Calculations on MgY2B6 (P6/mmm, no. 191) with PET-MAD-S 1.6 (machine-learned potential) yield a lowest optical phonon frequency at Γ (imaginary shown as negative) of 165.8 cm^-1. Calculations on C40 TaSi2 with HSE06 hybrid DFT yield a lowest optical phonon frequency at Γ (imaginary shown as negative) of 113.1 cm^-1. With DFT (PBEsol), we obtain for Rb2LiAlF6 (P-3m1, no. 164) a lowest optical phonon frequency at Γ (imaginary shown as negative) of 33.06 cm^-1, a mean high-frequency relative permittivity of 2.051, a static refractive index n(0) averaged over directions of 1.432 and a ne − no of -0.006. Calculations on NaLiAu2Pb2Te4 (P2, no. 3) (-3% uniaxial strain along [100]) with DFT (PBEsol) yield a lowest optical phonon frequency at Γ (imaginary shown as negative) of 26.65 cm^-1. Calculations on NaBO2 (Cmc21, no. 36) with HSE06 hybrid DFT yield a lowest optical phonon frequency at Γ (imaginary shown as negative) of 63.75 cm^-1. With SevenNet-l3i5 (machine-learned potential), we obtain for WMoPt4 (P4/mmm, no. 123) (+0.8% uniaxial strain along [001]) a lowest optical phonon frequency at Γ (imaginary shown as negative) of 40.82 cm^-1. With DFT (PBEsol), we obtain for MgCd3Hg2Se6 (P3m1, no. 156) a lowest optical phonon frequency at Γ (imaginary shown as negative) of 18.67 cm^-1. Calculations on In3AlSb2As2 (C2, no. 5) with HSE06 hybrid DFT yield a lowest optical phonon frequency at Γ (imaginary shown as negative) of 53.57 cm^-1. Calculations on Li2CaMgBr4Cl2 (P1, no. 1) (+2% uniaxial strain along [010], other dimensions held) with r2SCAN meta-GGA yield a lowest optical phonon frequency at Γ (imaginary shown as negative) of 59.17 cm^-1, a mean high-frequency relative permittivity of 3.011 and a static refractive index n(0) averaged over directions of 1.735. Calculations on Pt2IBr3 (P1, no. 1) (-3% biaxial strain in the (001) plane, other dimensions held) with DFT (PBEsol) yield a lowest optical phonon frequency at Γ (imaginary shown as negative) of 35.48 cm^-1. With PET-MAD-S 1.6 (machine-learned potential), we obtain for NaLiSn2Cl6 (R3, no. 146) a lowest optical phonon frequency at Γ (imaginary shown as negative) of 44.50 cm^-1. Calculations on Mg4STe3 (R3m, no. 160) with DFT (PBEsol) yield a lowest optical phonon frequency at Γ (imaginary shown as negative) of 28.36 cm^-1. With HSE06 hybrid DFT, we obtain for Ag2CdGeS4 (I-42m, no. 121) (+1% uniaxial strain along [100]) a lowest optical phonon frequency at Γ (imaginary shown as negative) of 41.65 cm^-1. With DFT (PBEsol), we obtain for HgZn4Te5 (R3m, no. 160) (at 1 GPa) a lowest optical phonon frequency at Γ (imaginary shown as negative) of 19.80 cm^-1. With PET-OMat-S (machine-learned potential), we obtain for LaPd2Sn (R-3m, no. 166) a lowest optical phonon frequency at Γ (imaginary shown as negative) of 48.80 cm^-1. With r2SCAN+D3(BJ), we obtain for Pt2Se3Te (P3m1) (-1% uniaxial strain along [1-100]) a lowest optical phonon frequency at Γ (imaginary shown as negative) of 33.30 cm^-1. Calculations on Hf2GeN (P63/mmc) (+2.4% biaxial strain in the (0001) plane) with r2SCAN meta-GGA yield a lowest optical phonon frequency at Γ (imaginary shown as negative) of 65.25 cm^-1. Calculations on NaYAs2O7 (C2, no. 5) (+2% uniaxial strain along [100], other dimensions held) with DFT (PBEsol) yield a lowest optical phonon frequency at Γ (imaginary shown as negative) of -33.65 cm^-1, a mean high-frequency relative permittivity of 3.109 and a static refractive index n(0) averaged over directions of 1.763. Calculations on CaClI (C2/m) (-1.5% uniaxial strain along [001]) with SevenNet-l3i5+D3(BJ) (machine-learned potential) yield a lowest optical phonon frequency at Γ (imaginary shown as negative) of 37.13 cm^-1. Calculations on AgSnSb (F-43m, no. 216) (+2.25% uniaxial strain along [001], other dimensions held) with DFT-LDA yield a lowest optical phonon frequency at Γ (imaginary shown as negative) of 60.08 cm^-1. Calculations on RuAl5 (Pmmm, no. 47) with PET-OMAD-S (machine-learned potential) yield a lowest optical phonon frequency at Γ (imaginary shown as negative) of 126.1 cm^-1. Calculations on GeSi2 (Imma, no. 74) (+0.5% uniaxial strain along [010]) with DFT (PBEsol) yield a lowest optical phonon frequency at Γ (imaginary shown as negative) of 97.57 cm^-1, a mean κ_lat (T = 300 K) of 46.26 W/m·K and a lattice thermal conductivity (κxx + κyy + κzz)/3 at 300 K with one isotope per element of 51.26 W/m·K. With PET-OMat-S (machine-learned potential), we obtain for Ta5Ru (Cmmm, no. 65) (+1.5% uniaxial strain along [100]) a lowest optical phonon frequency at Γ (imaginary shown as negative) of 98.26 cm^-1. Calculations on Cu4AlSn (F-43m, no. 216) with PET-MAD-S 1.6 (machine-learned potential) yield a lowest optical phonon frequency at Γ (imaginary shown as negative) of 32.48 cm^-1. With HSE12s, we obtain for Zn2Si (Fm-3m, no. 225) (-2% biaxial strain in the (001) plane) a lowest optical phonon frequency at Γ (imaginary shown as negative) of 133.9 cm^-1. With MACE-MPA-0 (machine-learned potential), we obtain for MnSiO3 (R-3, no. 148) a lowest optical phonon frequency at Γ (imaginary shown as negative) of 165.9 cm^-1. With HSE06 hybrid DFT, we obtain for MoSi2-type Ti2Pd (I4/mmm, no. 139) a lowest optical phonon frequency at Γ (imaginary shown as negative) of 150.1 cm^-1. With rVV10, we obtain for GeSe2 (R-3m, no. 166) (on the lattice of HfSe2) a lowest optical phonon frequency at Γ (imaginary shown as negative) of 80.25 cm^-1. With DFT-LDA, we obtain for GaCl2I (C2/m, no. 12) (remark: doubtful: it relaxed to a cell whose proportions differ from the given one's by over 8%) a lowest optical phonon frequency at Γ (imaginary shown as negative) of 38.35 cm^-1. Calculations on MgLaScIn (F-43m) with DFT (PBEsol) yield a lowest optical phonon frequency at Γ (imaginary shown as negative) of 123.2 cm^-1, a λ of 0.275 and an electronic mean free path ℓ at 300 K of 3.938 nm. With PET-MAD-S 1.6 (machine-learned potential), we obtain for KNa2Au3P2 (R-3m, no. 166) (+3% shear strain between [1-100] and [0001]) a lowest optical phonon frequency at Γ (imaginary shown as negative) of 42.18 cm^-1. Calculations on TaNbCu3Al3 (P4mm) with HSE06 hybrid DFT yield a lowest optical phonon frequency at Γ (imaginary shown as negative) of 110.7 cm^-1.